Computed values

rev-vdW-DF2 run on beta-CoAl finished: volume of the conventional unit cell = 22.84 Å³, number of formula units Z = 1
r2SCAN run on Y27MgB53 [P-6m2, no. 187] finished: volume of the conventional unit cell = 999.5 Å³, number of atoms in the cell = 81, volume per atom = 12.34 Å³
PBEsol run on Y2IrCuC [P4/mmm, no. 123] finished: volume of the conventional unit cell = 91.31 Å³, number of formula units Z = 1
r²SCAN+SOC run on NbRh2 [Cmmm, no. 65] finished: volume of the conventional unit cell (Z = 4) = 179.1 Å³